Calculated properties

According to rSCAN, Ti₄PdPt₃Sn₂Si₂ [Cmm2] has a cell volume V of 437.3 Å³ and a number of formula units Z of 2.
According to PET-MAD-S 1.6 (machine-learned potential), Ba₂HfTaO₆ (barium hafnium tantalum oxide) [P4/mmm] has a cell volume V (10 atoms) of 141.2 Å³.
According to r2SCAN, K₂ZrTaO₆ (potassium zirconium tantalum oxide) [Fm3̄m] has a cell volume V (Z = 4) of 546.1 Å³.
According to MS2, LaYO3 [R-3c] has a cell volume V (hexagonal axes, Z = 6) of 459.7 Å³.
At the MACE-MPA-0 (machine-learned potential) level, the Hf-Pd compound HfPd₅ [Cmmm] shows a cell volume V of 192.9 Å³, a number of atoms in the cell of 12 and a volume per atom of 16.07 Å³.
According to MS1, the Ni-Co-Al compound Ni₂CoAl₄ [P4/mmm] has a cell volume V of 91.88 Å³ and a number of formula units Z of 1.
At the r2SCAN level, CaY2S4 [Pnma] shows a cell volume V of 663.9 Å³ and a number of formula units Z of 4.
At the r2SCAN+rVV10 level, Mg₃ZnTe (magnesium zinc telluride) [R3m] shows a cell volume V (hexagonal axes, Z = 3) of 348.3 Å³.